Calculated properties

molybdenum oxide (MoO2) (space group Fm-3m) by BLYP (remark: doubtful: it includes the strain energy of another functional's geometry) => energy relative to the Pa-3 phase 27.55 meV atom⁻¹